Within optB86b-vdW, Cs2MgPbSe4 (space group I-42m) is found to have a cell volume (Z = 2) of 528.2 Å³. ordered Ta0.25Nb0.75P (space group C2/m) was studied in PBEsol, where its cell volume equals 254.6 Å³ and its number of atoms in the cell equals 16. ordered Si1.5Ge1.5N4 (space group C2) was studied in r2SCAN, where its cell volume equals 290.6 Å³ and its number of atoms in the cell equals 28. Within r2SCAN, SrPdS2 (space group I41/amd) is found to have a cell volume (32 atoms) of 681.0 Å³ and a volume per atom of 21.28 Å³.